First-principles data

DFT-PBEsol predicts that fcc calcium (Ca) [Fm3̄m] (at 3 GPa) has a standard entropy at 298.15 K of 39.03 J/(mol K). Experiment gives Ca (Fm-3m) at ambient pressure a standard entropy of 41.59 J/(mol K) (single crystal, 298 K).

r2SCAN+rVV10, harmonic predicts that KTaTe₂ [R3m] (element: Te) has a first phonon band gap edge ratio from r2SCAN (upper/lower, 1 when there is no gap) of 1, a vibrational zero-point energy at the r²SCAN level of 24.1 meV atom⁻¹, a S_vib(298 K, r2SCAN) of 157.2 J/(mol K), a mean vibration frequency of tellurium atoms with the r²SCAN meta-GGA of 132 cm-1, a Te-sublattice mean force constant at the r2SCAN level of 148 N/m and a square root of the one-axis MSD of tellurium atoms at 0 K calculated with the r²SCAN functional of 0.0353 Å.